Pd5InAs (space group P4/mmm) / r2SCAN / high-energy cut-off of the phonon spectrum 32 meV